Au6Pd2SrBa7 (space group Fmm2); PBEsol; volume of the conventional unit cell 1970 Å³; number of formula units Z 4
Sn3P4 (space group P63/m); PET-MAD-S 1.6 (machine-learned potential); volume of the conventional unit cell 415.5 Å³; number of formula units Z 2
Nb2VCN2 (space group I4/mmm); r2SCAN+D3(BJ)+SOC; volume of the conventional unit cell (12 atoms) 123.4 Å³
AgAu3Pb (space group C2/c); HSE06; volume of the conventional unit cell 394.6 Å³; number of formula units Z 4; volume per atom 19.73 Å³
YTaO4 (space group P-4m2); PET-OMAD-S (machine-learned potential); volume of the conventional unit cell (Z = 1) 67.10 Å³
NiCO3 (space group R-3c); MACE-MPA-0 (machine-learned potential); volume of the conventional unit cell (hexagonal axes) 275.3 Å³; number of formula units Z 6; volume per atom 9.176 Å³
Pt2HfSe5Te (space group Cm); r2SCAN+rVV10; volume of the conventional unit cell (18 atoms) 432.8 Å³
SrCaPb2O6 (space group I-42m); LDA; volume of the conventional unit cell (20 atoms) 277.2 Å³
Sn2MgSrSe4 (space group Cmmm); PET-OMAD-S (machine-learned potential); volume of the conventional unit cell (16 atoms) 409.1 Å³; volume per atom 25.57 Å³
Y2Ba2TeSe3H2 (space group Fmmm); HSE06; volume of the conventional unit cell (40 atoms) 1103 Å³; volume per atom 27.58 Å³
Gd2Si2B3 (space group Immm); PBE; volume of the conventional unit cell 432.3 Å³; number of formula units Z 4
Sc6TeSe4 (space group C2/m); HSE06; volume of the conventional unit cell (Z = 2) 479.1 Å³; volume per atom 21.78 Å³
YMg4Na3 (space group P4/mmm); r2SCAN; volume of the conventional unit cell 226.4 Å³; number of formula units Z 1
Nd2SiP (space group Cmcm); r2SCAN+rVV10; volume of the conventional unit cell (Z = 4) 401.0 Å³
GaInMgTe4 (space group I-4); r2SCAN+rVV10; volume of the conventional unit cell (14 atoms) 474.7 Å³
OsKF6 (space group R-3); r2SCAN; volume of the conventional unit cell (hexagonal axes, 24 atoms) 351.6 Å³; volume per atom 14.65 Å³
Mo2In2C (space group P63/mmc); r2SCAN; volume of the conventional unit cell (Z = 2) 166.8 Å³
AlTc2ReTh2 (space group Cmcm); r2SCAN; volume of the conventional unit cell 469.9 Å³; number of atoms in the cell 24
β-NaFeO2-type CdGeN2; r2SCAN+rVV10; volume of the conventional unit cell (Z = 4) 208.2 Å³
Pd5Y2Si2 (space group P4/mmm); r2SCAN; volume of the conventional unit cell 154.2 Å³; number of atoms in the cell 9; volume per atom 17.13 Å³
SnAl3Y4 (space group Pmm2); r2SCAN; volume of the conventional unit cell 207.9 Å³; number of formula units Z 1; volume per atom 25.99 Å³
Mg2V2O7 (space group C2/c); r2SCAN; volume of the conventional unit cell (Z = 4) 586.1 Å³
Hf4TeS (space group Pmma); r2SCAN; volume of the conventional unit cell 258.1 Å³; number of formula units Z 2
TaTiSi (space group Ima2); PBEsol; volume of the conventional unit cell (Z = 4) 184.9 Å³; volume per atom 15.41 Å³